| Formula | Space group | Functional | Remark | Calculated bandgap [eV] |
|---|---|---|---|---|
| EuIn₂Ni₂ | C2/m, No. 12 | PBEsol+SOC | - | 0.00 |
| O₆SeSr₂Zn | Fm3̄m, No. 225 | LAK | - | 1.00 |
| CdSb2F12 | P-1 | HSE06 | - | 6.53 |
| ordered Ba₀.₅Sr₁.₅CoPdN | Fmmm, No. 69 | HSE06 | - | 0.00 |
| tantalum oxytriiodide | P2₁/m, No. 11 | r2SCAN+rVV10 | - | 1.72 |
| Mg2Sc2Pt3 | R-3m | HSE06 | - | 0.00 |
| La2OS2 | P4/nmm | rev-vdW-DF2 | doubtful: the gap is so narrow that the bands may be crossed or inverted | 0.11 |
| Au₇In₄Pd | P1̄, No. 2 | r2SCAN | - | 0.00 |